Calculated properties

SrCa2US6 (R3) by r2SCAN + SOC => valence-band spin splitting 44 meV, conduction-band spin splitting Δc 12 meV